Simulation summary

T-yttrium niobate, niobium self-interstitial by r²SCAN with HSE06 band edges => unpaired-spin count for q = +5 0.00, unpaired-spin count for q = +3 0.00, unpaired-spin count for q = +2 1, unpaired-spin count for q = +1 0.00, unpaired-spin count for q = 0 1, unpaired-spin count for q = -1 0.00
Cu2Se3Ti (C2/m), iron-for-copper substitution, 4i position, fractional coordinates 0.04, 0, 0.16 by r²SCAN with HSE06 band edges => unpaired-spin count for q = 0 3, unpaired-spin count for q = -1 2